First-principles data

[r2SCAN+rVV10] CuSe4S2Br2 [P-1, No. 2]: highest spin moment in any atom-centred sphere = 0.40 μB
[DFT-r2SCAN] NaPd(SO4)2 [C2/m, No. 12]: highest spin moment in any atom-centred sphere = 0.62 μB
[r2SCAN+U] TiOF [P2/m]: highest spin moment in any atom-centred sphere = 0.60 μB
[DFT-r2SCAN] CaNi2Ga2 [I4/mmm]: highest spin moment in any atom-centred sphere = 0.22 μB